First-principles data

NaScP2S6 (space group Fdd2) / r²SCAN / electron DOS effective mass: 4.4 m0 / electron effective density of states (Nc) at 300 K: 2.3e+20 cm^-3 / CB1–CB2 separation: 0.00 eV / effective mass of a hole (m*_h): 4.0 m0 / density of states effective mass of holes: 11 m0 / valence-band effective DOS at 300 K: 9.2e+20 cm^-3
Hf2Fe3Ru (space group P63/mmc) / r2SCAN + SOC / magnetocrystalline anisotropy constant: 2.57 MJ/m³ / magnetic anisotropy energy (MAE): 0.48 meV per magnetic atom / anisotropy field B_a: 8.1 T / magnetic hardness parameter κ: 2.25 / BH_max limit: 127 kJ/m³ / total spin magnetisation (μ₀M_spin): 0.80 T
KSbO2 (space group C2/c) / r2SCAN shifted to the HSE06 gap / long-wavelength refractive index: 1.91 / high-frequency dielectric constant: 3.67 / refractive index at 589 nm: 1.98 / optical anisotropy Δn in the long-wavelength limit: 0.173 / optical anisotropy Δn (589 nm): 0.196 / Abbe number V_d: 19
MgLuPt2Al2 (space group P-3m1) / r2SCAN+rVV10 / formation enthalpy: -1.03 eV per atom
BaPtIn6 (space group P4/mmm) / r²SCAN / unscreened Drude ħω_p: 4.81 eV / minimum Drude plasma frequency over polarization directions: 3.42 eV / lowest bulk plasmon energy: 11.18 eV / plasmonic quality factor −ε_1/ε_2 at 633 nm: 0.07 / solar energy absorption of an opaque layer: 37 % / VLT (10 nm film): 19 %
YBiS (space group P4/nmm) / HSE / computed energy gap: 0.00 eV
CuIn5Se4S4 (space group P-42m), for T = 300 K / r2SCAN+rVV10 / wavenumber below which vibrational modes carry 50% of the heat current: 33 1/cm / wavenumber below which vibrational modes carry 90% of the heat current: 68 1/cm
KNbMoO6 (space group P4bm) / HSE06 with spin-orbit coupling / computed energy gap: 1.71 eV
Ag2CuGeTe4 (space group I-4) / r2SCAN+rVV10 / per-atom electron population of the occupied Ag(4d) states: 9.8 / centre of gravity of the occupied Ag 4d states with respect to the Fermi energy: -4.13 eV / per-atom electron population of the occupied Cu(3d) states: 9.7 / centre of gravity of the occupied Cu 3d states with respect to the Fermi energy: -2.50 eV / per-atom electron population of the occupied Ge(4s) states: 1.5 / centre of gravity of the occupied Ge 4s states with respect to the Fermi energy: -9.34 eV
In4P3Sb (space group I-42m) / PET-OMat-S (machine-learned potential) / Hill-averaged shear modulus G_H: 28.24 GPa / Young's modulus (Voigt–Reuss–Hill average): 71.55 GPa / elastic modulus C11: 76.81 GPa / elastic modulus C12: 38.77 GPa / elastic modulus C13: 38.75 GPa / elastic modulus C33: 74.03 GPa
Ba2GaSnAs (space group P21/m) / HSE06 + SOC / intrinsic Seebeck coefficient at 300 K: 127 μV K⁻¹ / intrinsic Seebeck coefficient at 600 K: 70 μV K⁻¹ / intrinsic Seebeck coefficient at 900 K: 46 μV K⁻¹
TiRh3 (space group Pm-3m) / r2SCANh / Debye temperature T_D: 522 K [experiment: Debye temperature 526 K (calorimetric)]
Ti2RhIrSb2 (space group Pm) / r2SCAN shifted to the HSE06 gap / computed absorption onset energy minus bandgap: 0.72 eV / photon energy at which the direct absorption coefficient reaches 10 μm⁻¹: 2.55 eV / optical absorption coefficient for vertical transitions at a wavelength of 589 nm: 0.21 per μm / ideal solar conversion efficiency of a 0.5 micron thick PV cell without phonon-assisted absorption: 11.7 %
C9H12Cu2N8O3 (space group P-1) / r2SCAN+rVV10 / electron DOS effective mass: 16 m0 / electron effective density of states (Nc) at 300 K: 1.6e+21 cm^-3 / spacing of the two lowest conduction bands in the spin channel of the CBM: 0.00 eV / E_CBM(opposite spin) − E_CBM: 0.02 eV / density of states effective mass of holes: 12 m0 / valence-band effective DOS at 300 K: 9.8e+20 cm^-3
IrSiTe (space group P21/c), (001) face, Te termination above Si, from the bulk band edges / r²SCAN / surface electron affinity: 4.13 eV
MgCdSe2 (space group P3m1) / HSE / computed energy gap: 2.36 eV